We ran r²SCAN, at 300 K with vibrations on tetragonal Hf2Ni2Rh4B [I4/mmm, No. 139] and found that its r2SCAN volume at 300 K including vibrational effects is 13.57 Å^3/atom.
We ran r²SCAN, at 300 K with vibrations on AlNbO3 [Pca21] and found that its r2SCAN volume at 300 K including vibrational effects is 11.01 Å^3/atom.